According to DFT (PBEsol), AuIn2 (space group Fm-3m) has a unit-cell volume (Z = 4) of 279.2 Å³.
At the r²SCAN+D3(BJ) level, SrLi4P2 (space group R-3m, #166) shows a unit cell volume (hexagonal axes, 21 atoms) of 363.2 Å³.
According to SG4, Pb2Te2Se (space group Cmcm) has a cell volume of 610.4 Å³ and a number of atoms in the cell of 20.
At the HSEsol level, CoPSe (space group P213, #198) shows a unit-cell volume of 167.0 Å³, a number of formula units Z of 4 and a volume per atom of 13.92 Å³.
At the HSE06 hybrid DFT level, orthorhombic CaTiO3 shows a unit cell volume (20 atoms) of 221.4 Å³.
At the EAM (force field) level, B2 TiFe shows a volume of the unit cell of 28.14 Å³ and a number of formula units Z of 1.
According to BEEF-vdW, GdPdZn2Al (space group Imm2, #44) has a unit cell volume (10 atoms) of 192.7 Å³ and a volume per atom of 19.27 Å³.
According to DFT (PBEsol), Ba3Zr3In2C2 (space group P-4m2) has a volume of the conventional unit cell (10 atoms) of 246.9 Å³ and a volume per atom of 24.69 Å³.
According to PET-OMAD-S (machine-learned potential), In2B5P3As4 (space group R3m) has a unit-cell volume (hexagonal axes, 42 atoms) of 659.3 Å³.
According to r2SCAN meta-GGA, Ti3Nb2Sb (space group P-3m1, #164) has a unit cell volume of 106.7 Å³ and a number of formula units Z of 1.
According to HSE06 hybrid DFT, KLiCuPO4 (space group P21) has a volume of the conventional unit cell of 215.7 Å³, a number of atoms in the cell of 16 and a volume per atom of 13.48 Å³.
At the r2SCAN meta-GGA level, Ga4Al2N4SbP (space group Cm, #8) shows a conventional cell volume (24 atoms) of 351.2 Å³.